Simulation summary

- Ga2SiTe (space group I-42d): r2SCAN unit cell volume 412.5 Å³, number of formula units Z 4